DFT results

r2SCAN with HSE06 band edges predicts that Cr on Zn's site in SrCaZnP2 (Cmc21) has an E(0/+) - E_VBM of 0.19 eV, an E_CBM - E(0/+) of 0.81 eV, an E(−/0) - E_VBM of 0.70 eV and an E_CBM - E(−/0) of 0.31 eV.

r2SCAN gives Au1 La1 Si3 Y1 (Fmmm) a lanthanum 5d occupation number per atom of 2.4, a lanthanum 5d band centre (filled states only, Fermi level at zero) of -2.59 eV, a lanthanum 4f occupation number per atom of 0.2, a lanthanum 4f band centre (filled states only, Fermi level at zero) of -2.51 eV, an yttrium 4d occupation number per atom of 2.1 and an yttrium 4d band centre (filled states only, Fermi level at zero) of -2.45 eV.

PBEsol gives Cs1 H4 N2 Rb1 (Pm) (in the unit cell of CsKH4N2) an avg. NN distance rNN of 1.515 Å and an average distance from the Rb site to its 5 nearest neighbors of 2.969 Å.

r2SCAN+rVV10 predicts that Tl2PbBeCl6 (R3) has a first-neighbor distance r(Be–Cl) of 1.93 Å, a first-neighbor distance r(Pb–Cl) of 2.67 Å and a first-neighbor distance r(Tl–Cl) of 3.08 Å.

r2SCAN+rVV10 gives C11H15NO3 (P-1) a mean C Bader volume of 8.5 Å^3, a mean H Bader volume of 6.1 Å^3, a mean O Bader volume of 15.7 Å^3 and a mean N Bader volume of 13.6 Å^3.

r2SCAN predicts that La2MgO4 (I4/mmm) has a pressure shift rate of the highest-frequency vibrational mode of 9.3 cm-1/GPa, a Grüneisen parameter of the highest-frequency mode of 1.93, a minimum mode Grüneisen parameter for frequencies at or above 50 cm-1 of 0.82 and a bulk modulus B of 148 GPa.

r2SCAN+rVV10 gives TiRu(110) deposited on Fe4N(110) a work of separation of 4.31 J m⁻², a closest atomic contact across the interface of 2.39 Å and a junction contact potential of 0.545 eV.

r2SCAN predicts that Al3 Pd1 Sc3 Si2 (P-62m) has a bulk modulus B0 of 115 GPa.

r2SCAN gives Ge1 Hg2 P4 Si1 (I-4) (gap: HSE06, wavelength: 589, thickness: 500) a calculated Kane energy parameter of the lowest vertical band-to-band transition of 3.85 eV.

r2SCAN gives Al1 Cu2 Hf2 In1 Ni2 (P-4m2) a V/N of 14.8 Å³ per atom.

r2SCAN+rVV10 predicts that Br1 Li1 O3 (P21) has an energy above the hull (EAH) of 92 meV atom⁻¹, a cohesive energy per atom of 2.97 eV atom⁻¹ and a ρ of 3.03 g/cc. As measured, Br1 Li1 O3 (phase not stated) has a density of 3.62 g/cm³ (298 K, pycnometry).

r2SCAN predicts that Ag2 Ca3 Ga1 (P4/mmm) has a lattice parameter a of 3.616 Å, a c-axis lattice parameter of 11.37 Å, a ρ of 4.534 g/cc and an avg. NN distance rNN of 3.178 Å.

WC gives Co2 Cu2 Ti3 (I4/mmm) (remark: doubtful: the run may have ended in a false, metastable or unconverged electronic or spin state) a net spin moment of 0.00 μ_B/atom.

r2SCAN+rVV10 predicts that Bi2MnS4 (Fd-3m) has an abs(m_spin) on Mn (SOC) of 4.16 μB.

HSE06+D3 predicts that C6H6N4O2 (P-1) (pressure: 6 GPa) has a distance from N to its farthest first-shell neighbor of 1.329 Å and a volume change of -17.17 %.

r2SCAN+rVV10 shifted to the HSE06 gap predicts that Al1 As1 S4 (I222) has a zero-frequency electronic refractive index of 2.15, an ion-clamped dielectric constant of 4.64, an optical constant n at 589 nm of 2.24, a birefringence in the long-wavelength limit of 0.211, a refractive-index anisotropy at 589 nm of 0.225 and an Abbe value of 18.

r2SCAN gives B4 Rh6 Sr1 Y1 (Pmmm) a bulk modulus B0 of 207 GPa.

r2SCAN gives MgPd4Sb (C2/m) a first-neighbor distance r(Mg–Pd) of 2.74 Å and a first-neighbor distance r(Pd–Sb) of 2.76 Å.

r2SCAN+rVV10 with HSE06 band edges gives Ca3BiN(100) grown on Ca4As2O(001) an electron barrier from Ca4As2O into Ca3BiN of -0.35 eV.

r2SCAN with spin–orbit coupling gives Ca2 Ga1 Ge1 N1 (P21/m) (remark: The undoped crystal's own electrons and holes change the coefficient by 10 μV/K or more up to 10¹⁹ per cm³ at 300 K, up to 10¹⁹ at 600 K and up to 10²⁰ at 900 K, and the second set's often at heavier doping and lower temperature too. Those values hang on the gap, and on giving electrons and holes the same relaxation time. r2SCAN usually makes a gap too narrow. HSE06 gives these bands a gap of 0.42 eV) a Seebeck coefficient along the maximum-conductivity direction at zero doping and T = 300 K of 188 μV/K, a Seebeck coefficient along the maximum-conductivity direction at zero doping and T = 600 K of 145 μV/K, a Seebeck coefficient along the maximum-conductivity direction at zero doping and T = 900 K of 136 μV/K, a zero-doping Seebeck coefficient at 300 K in the second most conductive principal direction of -218 μV/K, a zero-doping Seebeck coefficient at 600 K in the second most conductive principal direction of -170 μV/K and a zero-doping Seebeck coefficient at 900 K in the second most conductive principal direction of -145 μV/K.

PBEsol+SOC gives Bi2 Fe1 (Pnnm) an electronic DOS in a window of about ±0.2 eV centered on the Fermi energy of 0.996 states/eV per atom, a max. atomic spin moment ms of 1.977 μB and a largest magnitude of the atomic orbital moment μL of 0.182 μB.

r2SCAN predicts that Ga3 La4 Mg1 (P4/mmm) has a calculated energy gap of 0.00 eV.

r2SCAN gives Mg2 Nb1 Pd3 (P4/mmm) a density of electronic states at εF of 0.38 per eV per atom.

r2SCAN+U predicts that AgNiCoF6 (C2/c) has a CBM effective mass of 13.00 m0.